r²SCAN run on TiNiGa [P-62m] finished: Neel temperature = 18 K, mean field temperature = 70 K, Curie Weiss temperature = 61 K
r²SCAN run on WMnP [Pnma] finished: Neel temperature = 609 K, mean field temperature = 789 K, magnon bandwidth = 338 meV, fastest magnon speed = 56 km/s
r2SCAN+U run on Ba2MnO4 [Pnma] finished: Neel temperature = 6.7 K, mean field temperature = 20 K, Curie Weiss temperature = -19 K, magnon bandwidth = 4.3 meV, fastest magnon speed = 1.9 km/s, slowest magnon speed = 0.24 km/s
r2SCAN+U run on Ag2VF6 [P42/mnm] finished: Neel temperature = 1.4 K, mean field temperature = 1.8 K, Curie Weiss temperature = 0.44 K, magnon bandwidth = 1.4 meV, fastest magnon speed = 0.29 km/s
r2SCAN+U run on MgV4O8 [C2] finished: Neel temperature = 68 K, mean field temperature = 191 K, Curie Weiss temperature = 44 K, magnon bandwidth = 138 meV, fastest magnon speed = 7.8 km/s, slowest magnon speed = 3.3 km/s
r2SCAN+U run on Ca2MnAsO6 [P21/m] finished: Neel temperature = 56 K, mean field temperature = 99 K, Curie Weiss temperature = -80 K, magnon bandwidth = 14 meV, fastest magnon speed = 6.9 km/s, slowest magnon speed = 2.3 km/s
r2SCAN+U run on monoclinic FePO4 finished: Neel temperature = 52 K, mean field temperature = 97 K, Curie Weiss temperature = -133 K [experiment: FePO4 (trigonal, P3121): Néel temperature = 25 K, Curie-Weiss temperature = -60 K]
r²SCAN run on TiPdZn [I4mm] finished: Neel temperature = 165 K, mean field temperature = 203 K, Curie Weiss temperature = 130 K, magnon bandwidth = 258 meV, fastest magnon speed = 30 km/s
r2SCAN+U run on MgMn2(PO4)2F2 [P-1] finished: Neel temperature = 30 K, mean field temperature = 70 K, Curie Weiss temperature = -39 K
r²SCAN run on CuCoO3 [R-3] finished: Neel temperature = 258 K, mean field temperature = 313 K, magnon bandwidth = 110 meV
r2SCAN+U run on CrZrSbO6 [P42nm] finished: Neel temperature = 1.7 K, mean field temperature = 4.1 K, Curie Weiss temperature = -11 K, magnon bandwidth = 1.1 meV, fastest magnon speed = 0.51 km/s
r2SCAN+U run on CuSbAsO6 [C2/c] finished: Neel temperature = 8.9 K, mean field temperature = 16 K, Curie Weiss temperature = -13 K, magnon bandwidth = 8.7 meV, fastest magnon speed = 7.1 km/s, slowest magnon speed = 1.6 km/s
r2SCAN+U run on MgNiTi2O6 [R3] finished: Neel temperature = 5.4 K, mean field temperature = 6.5 K, Curie Weiss temperature = -1.1 K, magnon bandwidth = 2.0 meV, fastest magnon speed = 0.69 km/s
r2SCAN+U run on MgNiAl4O8 [R3m] finished: Neel temperature = 13 K, mean field temperature = 21 K, Curie Weiss temperature = -36 K, magnon bandwidth = 7.3 meV, fastest magnon speed = 5.2 km/s, slowest magnon speed = 1.3 km/s
r²SCAN run on Ba3Cu2Fe2O5Se2 [I4/mmm] finished: Neel temperature = 565 K, mean field temperature = 1270 K, Curie Weiss temperature = -1440 K, magnon bandwidth = 134 meV, fastest magnon speed = 47 km/s
r²SCAN run on Cd3MnTe4 [Pmm2] finished: Neel temperature = 46 K, mean field temperature = 99 K, Curie Weiss temperature = -103 K, magnon bandwidth = 10 meV, fastest magnon speed = 7.0 km/s, slowest magnon speed = 2.7 km/s
r²SCAN run on V5Al3 [I4/mmm] (remark: With all its spins parallel, the crystal lies 13 meV per spin above this order in r2SCAN, which is far less than in the model. So its spins don't follow the model, and none of these values can be relied on) finished: Neel temperature = 217 K, mean field temperature = 445 K, Curie Weiss temperature = -257 K, magnon bandwidth = 696 meV, fastest magnon speed = 130 km/s, slowest magnon speed = 81 km/s
r²SCAN run on TaFeSi [Pnma] finished: Neel temperature = 580 K, mean field temperature = 901 K, Curie Weiss temperature = 351 K, magnon bandwidth = 360 meV, fastest magnon speed = 45 km/s
r²SCAN run on Rb3Fe2S4 [Pnma] finished: Neel temperature = 97 K, mean field temperature = 971 K, Curie Weiss temperature = -382 K, magnon bandwidth = 121 meV, fastest magnon speed = 34 km/s, slowest magnon speed = 6.8 km/s
r2SCAN+U run on LaMoO4 [Cmcm] finished: Neel temperature = 27 K, mean field temperature = 99 K, Curie Weiss temperature = -98 K, magnon bandwidth = 51 meV, fastest magnon speed = 29 km/s
r²SCAN run on FrYMnSe3 [Cmcm] finished: Neel temperature = 96 K, mean field temperature = 216 K, Curie Weiss temperature = -270 K, magnon bandwidth = 26 meV, fastest magnon speed = 16 km/s
r²SCAN run on RbCuMnSe2 [I-4m2] finished: Neel temperature = 187 K, mean field temperature = 446 K, Curie Weiss temperature = -429 K, magnon bandwidth = 50 meV, fastest magnon speed = 21 km/s, slowest magnon speed = 0.25 km/s
r²SCAN run on VTeSe [C2/m] finished: Neel temperature = 177 K, mean field temperature = 597 K, Curie Weiss temperature = 594 K, magnon bandwidth = 479 meV
r²SCAN run on La2Fe2O5S2 [C2/m] finished: Neel temperature = 407 K, mean field temperature = 1550 K, Curie Weiss temperature = -1730 K, magnon bandwidth = 156 meV, fastest magnon speed = 43 km/s
r²SCAN run on ThFe2Ge2 [I4/mmm] (remark: With all its spins parallel, the crystal lies 11 meV per spin above this order in r2SCAN, which is far less than in the model. So its spins don't follow the model, and none of these values can be relied on) finished: Neel temperature = 201 K, mean field temperature = 325 K, magnon bandwidth = 470 meV, fastest magnon speed = 86 km/s
r2SCAN+U run on MnTiSnO6 [P42nm] finished: Neel temperature = 11 K, mean field temperature = 17 K, Curie Weiss temperature = 8.0 K, magnon bandwidth = 4.2 meV, fastest magnon speed = 0.67 km/s, slowest magnon speed = 0.55 km/s
r²SCAN run on Sr3Cu2O4Cl2 [I4/mmm] finished: Neel temperature = 207 K, mean field temperature = 378 K, Curie Weiss temperature = -311 K, magnon bandwidth = 505 meV, fastest magnon speed = 150 km/s
r²SCAN run on V3Cr2Al [P4/mmm] (remark: The state that began with all its spins parallel has lost its moments, and lies 26 meV per spin above this order in r2SCAN, which is far less than parallel spins do in the model. So its spins don't follow the model, and none of these values can be relied on) finished: Neel temperature = 1320 K, mean field temperature = 1940 K, Curie Weiss temperature = -3850 K, magnon bandwidth = 735 meV, fastest magnon speed = 160 km/s, slowest magnon speed = 120 km/s
r2SCAN+U run on LiSrNiF6 [P-31c] finished: Neel temperature = 1.3 K, mean field temperature = 1.5 K, Curie Weiss temperature = -0.50 K, magnon bandwidth = 0.29 meV, fastest magnon speed = 0.13 km/s
r2SCAN+U+rVV10 run on Rb2FeCl4 [I4/mmm] finished: Neel temperature = 65 K, mean field temperature = 163 K, Curie Weiss temperature = -174 K, magnon bandwidth = 21 meV, fastest magnon speed = 11 km/s
r²SCAN run on Sr4TiRuO8 [Cmmm] finished: Neel temperature = 5.1 K, mean field temperature = 7.0 K, Curie Weiss temperature = -5.1 K, magnon bandwidth = 2.5 meV, fastest magnon speed = 1.5 km/s, slowest magnon speed = 0.75 km/s
r2SCAN+U run on Na2ZnCoF6 [P21/c] finished: Neel temperature = 1.1 K, mean field temperature = 2.3 K, Curie Weiss temperature = -4.9 K, magnon bandwidth = 0.63 meV, fastest magnon speed = 0.37 km/s